Q: What does PBE+D3(BJ) give for S2Se2SnW (space group Cm)?
A: The volume of the unit cell is 261.2 Å³ and the number of atoms in the cell is 12.

Task: estimate the rev-vdW-DF2 result for SiTe2Ti (space group Pmm2).
Answer: cell volume (Z = 1) 99.84 Å³

Task: estimate the DFT (PBEsol) result for Al5Ni2RhRu2 (space group P4mm).
Answer: unit cell volume (10 atoms) 126.3 Å³ and volume per atom 12.63 Å³

Q: What does r2SCAN meta-GGA give for MnPdAs (space group Pnma)?
A: The unit cell volume (Z = 4) is 192.4 Å³.

Task: estimate the DFT (PBEsol) result for chromium dioxide (CrO2) (space group Pbcn).
Answer: unit cell volume 110.0 Å³ and number of atoms in the cell 12

Q: What does rev-vdW-DF2 give for BInN2 (space group P-6m2)?
A: The unit cell volume (4 atoms) is 67.53 Å³.

Q: What does DFT (PBE) give for Lu4S3Cl6 (space group P1)?
A: The unit cell volume is 392.3 Å³, the number of atoms in the cell is 13 and the volume per atom is 30.18 Å³.

Task: estimate the r2SCAN meta-GGA result for chalcopyrite copper gallium telluride.
Answer: volume of the conventional unit cell 437.0 Å³ and number of formula units Z 4

Q: What does r2SCAN+rVV10 give for Na2PaPb3Se6 (space group C2/m)?
A: The volume of the unit cell (Z = 2) is 663.1 Å³.

Q: What does r2SCAN meta-GGA give for AcLa3O13Si4 (space group P-1)?
A: The unit cell volume (42 atoms) is 588.8 Å³.

Task: estimate the r2SCAN meta-GGA result for Y8CP3S3 (space group R-3m).
Answer: unit cell volume (hexagonal axes, 45 atoms) 1026 Å³

Task: estimate the DFT-LDA result for CuIr2Ta (space group I4/mmm).
Answer: unit cell volume 112.7 Å³ and number of formula units Z 2

Task: estimate the MACE-MPA-0 (machine-learned potential) result for Hf3N3P5Sn3 (space group P-6).
Answer: unit-cell volume (Z = 1) 338.2 Å³ and volume per atom 24.16 Å³

Q: What does r2SCAN meta-GGA give for YZr2N3 (space group I4/mmm)?
A: The conventional cell volume (Z = 2) is 153.7 Å³.

Q: What does HSE06+D3(BJ) give for Cl2OTe (space group Pca21) (remark: doubtful: it relaxed to a cell whose proportions differ from the given one's by over 8%)?
A: The volume of the unit cell (Z = 4) is 352.7 Å³.

Q: What does SevenNet-0 (machine-learned potential) give for monoclinic lithium sulfate?
A: The cell volume V (Z = 4) is 345.3 Å³ and the volume per atom is 12.33 Å³.